With PET-MAD-S 1.6 (machine-learned potential), we obtain for BaSiH6 (Fm-3m, #225) a volume of the unit cell of 532.7 Å³ and a number of formula units Z of 4.
With r2SCAN+U, we obtain for V2O(PO4) (I41/amd) a cell volume V of 361.0 Å³ and a number of formula units Z of 4.
Calculations on HfZrZnGa (I-4m2, #119) with DFT (LDA) yield a unit cell volume (Z = 2) of 137.3 Å³.
Calculations on NaMg2InSe2S2 (Fmm2) with hybrid DFT (HSE06) yield a cell volume V (32 atoms) of 844.7 Å³.
Calculations on PbBiSbB2O7 (R3) with hybrid DFT (HSE06) yield a volume of the conventional unit cell (hexagonal axes, Z = 3) of 489.1 Å³ and a volume per atom of 13.59 Å³.
With DFT (PBE), we obtain for AlGaP2 (P3m1, #156) a cell volume of 84.47 Å³ and a number of formula units Z of 1.
With DFT (r2SCAN), we obtain for Ba2SrCaO8 (Immm, #71) a cell volume of 359.3 Å³ and a number of atoms in the cell of 24.
With r2SCAN+U, we obtain for Ni2WO6 (P-1, #2) a unit cell volume (36 atoms) of 385.6 Å³.